With r2SCAN meta-GGA, we obtain for Ge2ON2 (Imm2) an rms displacement of Ge along the a axis at 298 K of 0.056 angstrom, a √⟨u_b²⟩ of Ge at 298 K of 0.072 angstrom, an rms displacement of Ge along c at 298 K of 0.064 angstrom, an rms displacement of O along the a axis at 298 K of 0.105 angstrom, a √⟨u_b²⟩ of O at 298 K of 0.072 angstrom and an rms displacement of O along c at 298 K of 0.090 angstrom.

With r2SCAN meta-GGA, we obtain for LaNiGe (I4₁md, #109) a bare conduction-electron plasma energy E_p of 2.76 eV, a lowest bare plasma energy over all polarisations of 2.33 eV, a ħω of the lowest plasmon of 13.80 eV, a LSPR quality factor −ε′/ε″ (λ = 633 nm) of 0.25, an opaque-surface solar absorptance α_sol of 46 % and a T_lum (film thickness 10 nm) of 36 %.